DFT results

the Bethe-Salpeter equation for an X-ray absorption spectrum (on r2SCAN's bands) gives Ca4 N4 Ti1 in P-1 (remark: at one of N's 4 sites) a cross-section at the first peak of the N K edge by the Bethe-Salpeter equation of 1.68 Mb.
r2SCAN gives CuNi2Te4 in Fd-3m a wavelength (dip in reflectance) of 650 nm and a reflectance (dip in reflectance) of 50 %.
r2SCAN predicts that C1 Sb2 Sc4 in I4/mmm has an interband ε2 (3 eV) of 12 and an interband ε2 (5 eV) of 9.2.
r2SCAN with HSE06 band edges predicts that Zr on Y's site in YSi3N5 in P212121 has a transition level above valence band (+1/0) of 3.38 eV, a transition level below conduction band (+1/0) of 1.77 eV, a transition level above valence band (0/-1) of 4.19 eV, a transition level below conduction band (0/-1) of 0.95 eV, a transition level above valence band (-1/-2) of 4.47 eV and a transition level below conduction band (-1/-2) of 0.68 eV.
r2SCAN+rVV10 with HSE06 band edges predicts that Bi2TeO6(010) [Cmce] covered by Cu3NbS4(100) [P-43m] has a valence offset (film less substrate) of 1.31 eV and a conduction offset (film less substrate) of 0.922 eV.
r2SCAN gives Al2 Ca1 Rh2 in P4/mbm a resistivity times mean free path along worst axis of 18.2 ×10⁻¹⁶ Ω m².
r2SCAN gives LaNb3O9 in C2/m a distance to the next valence band of 0.05 eV.
r2SCAN+U+rVV10 gives Cl6 Cr1 H8 N2 in Fm-3m an energy of formation of -0.80 eV/atom.